Compound & Symmetry & Case & Method & Remark & Lowest stable charge [e] \\
\hline
α-Al$_2$O$_3$ & R$\bar{3}$c & La$_{Al}$-F$_{O}$ complex & HSE06 & some electrons of F_O–La_Al(-2) may be the host's own; shallow levels aren't counted & -2 \\